DFT results

According to LDA, the strontium ruthenium phosphide SrRu2P2 in I4/mmm has a cell volume (10 atoms) of 173.6 Å³.